First-principles data

Compound, Symmetry, Method, Result
K6Si2O7, P21/c, MACE-MPA-0 (machine-learned potential), unit cell volume 532.8 Å³; number of atoms in the cell 30; volume per atom 17.76 Å³
orthorhombic KCuZrF7, Cmcm, r2SCAN+U, unit cell volume (80 atoms) 1065 Å³
monoclinic Pb2Nb2O7, C2/m, r2SCAN meta-GGA, unit cell volume 399.7 Å³; number of formula units Z 2
monoclinic NiPd3Cu6, P2_1/m, r2SCAN meta-GGA, unit cell volume (20 atoms) 248.6 Å³
monoclinic Ba2Bi2S5, C2/m, HSE06 hybrid DFT, unit cell volume (18 atoms) 541.4 Å³
orthorhombic Al3GaP2As2, Amm2, PET-OMAD-S (machine-learned potential), unit cell volume 345.2 Å³; number of formula units Z 2
rhombohedral InGaAl2O6, R3m, AM05, "unit cell volume (hexagonal axes, 30 atoms) 311.2 Å³"
tetragonal V4AlSn, I422, DFT-LDA, unit cell volume (12 atoms) 178.8 Å³